## YCo3O6 in C2/m
r2SCAN+U results
isochoric molar heat capacity at 50 K: 13 J/(mol K)
isochoric molar heat capacity at 100 K: 46 J/(mol K)
isochoric molar heat capacity at 200 K: 121 J/(mol K)
isochoric molar heat capacity at 298 K: 172 J/(mol K)
isochoric molar heat capacity at 600 K: 225 J/(mol K)
isochoric molar heat capacity at 1000 K: 240 J/(mol K)

## Mg2Ag7Sn2Bi in Cmmm
r2SCAN results
E_above_hull: 111 meV/atom
E_coh: 2.67 eV/atom
Fermi-level density of states: 0.33 per eV per atom
Sommerfeld constant without mass enhancement: 9.5 mJ/(mol K²)
ρ_calc: 8.39 g/cm3
ΔE_f with SOC: 0.030 eV/atom